First-principles data

Pnnm In4Se3(010) on P-4m2 AlGaAs2(001) [zincblende (100)] by r2SCAN+rVV10 with HSE06 band edges => valence offset (film less substrate) 0.02 eV, conduction offset (film less substrate) -1.11 eV
F-43m ScAuSn(110) on Fm-3m ZrO2(110) by r2SCAN+rVV10 with HSE06 band edges => valence offset (film less substrate) 4.40 eV, conduction offset (film less substrate) -0.44 eV
MgB7(001)/SnF3(111) heterojunction by r2SCAN+rVV10 with HSE06 band edges => valence offset (film less substrate) 0.64 eV, conduction offset (film less substrate) -1.18 eV
CaF2(111)/GaAs(111)A heterojunction, lattice match 3 by r2SCAN+rVV10 with HSE06 band edges => valence offset (film less substrate) -5.90 eV, conduction offset (film less substrate) 2.29 eV
trigonal Pr2O3(0001)/tetragonal BaTiO3(100) heterojunction by r2SCAN+rVV10 with HSE06 band edges (remark: 4f levels left out) => valence offset (film less substrate) 0.301 eV, conduction offset (film less substrate) 2.21 eV
P42/mcm AgTaF6(102) on F-43m BAs(110) by r2SCAN+rVV10 with HSE06 band edges => valence offset (film less substrate) -2.38 eV, conduction offset (film less substrate) 1.06 eV
LiF(100)/Al4C3(0001) heterojunction by r2SCAN+rVV10 with HSE06 band edges => valence offset (film less substrate) -5.86 eV, conduction offset (film less substrate) 3.85 eV
XeF4(11-1)/ZrSiO4(110) heterojunction by r2SCAN+rVV10 with HSE06 band edges => valence offset (film less substrate) -0.471 eV, conduction offset (film less substrate) -2.31 eV
BaAgP(0001)/rhombohedral Ga2O3(0001) heterojunction by r2SCAN+rVV10 with HSE06 band edges => valence offset (film less substrate) 4.32 eV, conduction offset (film less substrate) 0.42 eV
BeO(0001)A/SnSe(100) (Pnma) heterojunction by r2SCAN+rVV10 with HSE06 band edges => valence offset (film less substrate) -3.82 eV, conduction offset (film less substrate) 4.80 eV
Sc2O3(110)/RuSi(110) heterojunction by r2SCAN+rVV10 with HSE06 band edges => valence offset (film less substrate) -4.00 eV, conduction offset (film less substrate) 0.99 eV
cubic CdS(110)/ZnTe(110) heterojunction by r2SCAN+rVV10 with HSE06 band edges => valence offset (film less substrate) -1.27 eV
KO(110)/SrO(100) heterojunction by r2SCAN+rVV10 with HSE06 band edges => valence offset (film less substrate) 0.384 eV, conduction offset (film less substrate) -0.153 eV
CuInTe2(110)/AgI(110) heterojunction by r2SCAN+rVV10 with HSE06 band edges (remark: not checked against measurements) => valence offset (film less substrate) 0.84 eV, conduction offset (film less substrate) -0.61 eV
P43212 SiO2(101) on C2/c ZrMo2O8(001) by r2SCAN+rVV10 with HSE06 band edges => valence offset (film less substrate) -0.06 eV, conduction offset (film less substrate) 3.20 eV
cubic ZnS(110)/SiO2(110) (I-42d) heterojunction by r2SCAN+rVV10 with HSE06 band edges => valence offset (film less substrate) 2.83 eV, conduction offset (film less substrate) -1.59 eV [expt.: the interface of SiO2 with ZnS: valence band offset = 2.8 eV (ZnS's edge is the higher, (111) face)]
Sr2Ta2O7(010)/Sb2Se3(100) heterojunction by r2SCAN+rVV10 with HSE06 band edges => valence offset (film less substrate) -1.93 eV, conduction offset (film less substrate) 1.09 eV
NiBr2(0001)/Cs2TeBr6(111) heterojunction by r2SCAN+rVV10 with HSE06 band edges => valence offset (film less substrate) -0.97 eV, conduction offset (film less substrate) -0.12 eV
MgGeAs2(001)/Ge(100) heterojunction, lattice match 3 by r2SCAN+rVV10 with HSE06 band edges (remark: this method missed its lab check) => valence offset (film less substrate) -0.54 eV, conduction offset (film less substrate) 0.30 eV
Si3Ge(112) [diamond structure (110)]/CuAlS2(110) heterojunction by r2SCAN+rVV10 with HSE06 band edges (remark: not checked against measurements) => valence offset (film less substrate) 1.70 eV
Sb2Te3(0001)/Zn2SiO4(21-31) heterojunction by r2SCAN+rVV10 with HSE06 band edges => valence offset (film less substrate) 2.33 eV, conduction offset (film less substrate) -2.31 eV
CaMgC2O6(10-14)/PbI2(0001) [4H polytype] heterojunction by r2SCAN+rVV10 with HSE06 band edges => valence offset (film less substrate) -1.18 eV, conduction offset (film less substrate) 3.82 eV
CdSnP2(110)/AgInS2(110) heterojunction by r2SCAN+rVV10 (remark: not checked against measurements) => valence offset (film less substrate) 0.31 eV, conduction offset (film less substrate) 0.35 eV
Pnma YCrO3(001) on F-43m GaP(110) by r2SCAN+rVV10 with HSE06 band edges => valence offset (film less substrate) -1.53 eV, conduction offset (film less substrate) 0.69 eV
AgAlTe2(110)/BaSnF6(01-12) heterojunction by r2SCAN+rVV10 with HSE06 band edges => valence offset (film less substrate) 5.54 eV, conduction offset (film less substrate) -0.25 eV
Fm-3m NaBr(110) on P42/mmc PtS(100), fit 3 by r2SCAN+rVV10 with HSE06 band edges => valence offset (film less substrate) -2.02 eV, conduction offset (film less substrate) 1.76 eV
YF3(010)/In4Te3(010) heterojunction by r2SCAN+rVV10 with HSE06 band edges => valence offset (film less substrate) -6.23 eV, conduction offset (film less substrate) 3.62 eV
BeSe(110)/Rb2PtC2(10-10) heterojunction by r2SCAN+rVV10 with HSE06 band edges => valence offset (film less substrate) -3.22 eV, conduction offset (film less substrate) -1.37 eV
P42/nmc Zn3P2(100) on Fm-3m MgSe(100), fit 2 by r2SCAN+rVV10 with HSE06 band edges => valence offset (film less substrate) 1.40 eV, conduction offset (film less substrate) 0.0383 eV
Fm-3m CaTe(100) on F-43m LuNiSb(100) by r2SCAN+rVV10 with HSE06 band edges => valence offset (film less substrate) -1.62 eV, conduction offset (film less substrate) 0.0650 eV
F-43m ErAuSn(110) on P-4m2 InGaAs2(112) [zincblende (110)] by r2SCAN+rVV10 with HSE06 band edges (remark: 4f levels left out) => valence offset (film less substrate) 0.63 eV, conduction offset (film less substrate) 0.10 eV
GeSb2Te4(0001)/ZrSe3(001) heterojunction by r2SCAN+rVV10 with HSE06 band edges => valence offset (film less substrate) 0.89 eV